When IrRh2S8 [P-1] is calculated with PBEsol+DMFT, the electronic specific-heat coefficient γ is 14.86 mJ/(mol K²).
We ran PBEsol+DMFT on B2 cobalt monoaluminide (CoAl) [Pm-3m] (+1% biaxial strain in the (111) plane) and found that its electronic specific-heat coefficient γ is 2.198 mJ/(mol K²).
We ran PBEsol+DMFT on Co2Pt2NiAl [C2/m] (+3% uniaxial strain along [001]) and found that its electronic specific-heat coefficient γ is 71.94 mJ/(mol K²).
We ran PBEsol+DMFT on Nb3Hf3GeSi2 [P-62m] and found that its electronic specific-heat coefficient γ is 12.141 mJ/(mol K²).
When Co3Al [Fm-3m] is calculated with PBEsol+DMFT, the electronic specific-heat coefficient γ is 101.92 mJ/(mol K²).
We ran PBEsol+DMFT on ZrMoGe [Pnma] and found that its electronic specific-heat coefficient γ is 4.077 mJ/(mol K²).
We ran PBEsol+DMFT on epsilon-dititanium nitride (Ti2N) [P42/mnm] and found that its electronic specific-heat coefficient γ is 4.242 mJ/(mol K²).
We ran PBEsol+DMFT on TiCoGe [P-62m] (+3.6% biaxial strain in the (0001) plane) and found that its electronic specific-heat coefficient γ is 12.192 mJ/(mol K²).
When the (100) facet of YFe2GeP [I4mm] (5.8 Å film) is calculated with PBEsol+DMFT, the electronic specific-heat coefficient γ is 37.230 mJ/(mol K²).
We ran PBEsol+DMFT on HfRuRhIn [F-43m] and found that its electronic specific-heat coefficient γ is 1.120 mJ/(mol K²).
When V2GeN [P63/mmc] (on the lattice of Ti2GeN) is calculated with PBEsol+DMFT, the electronic specific-heat coefficient γ is 13.064 mJ/(mol K²).
When RuPtPdCu [F-43m] is calculated with PBEsol+DMFT, the electronic specific-heat coefficient γ is 42.96 mJ/(mol K²).
We ran PBEsol+DMFT on CrIrCo [P21/m] and found that its electronic specific-heat coefficient γ is 8.982 mJ/(mol K²).
When VTaCSe2 [P3m1] (+1.5% biaxial strain in the (11-20) plane) is calculated with PBEsol+DMFT, the electronic specific-heat coefficient γ is 2.950 mJ/(mol K²).
When V3PtS7Te [R3m] is calculated with PBEsol+DMFT, the electronic specific-heat coefficient γ is 83.20 mJ/(mol K²).
When ZnV2Se4 [C2/m] (+1.5% biaxial strain in the (001) plane) is calculated with PBEsol+DMFT, the electronic specific-heat coefficient γ is 26.747 mJ/(mol K²).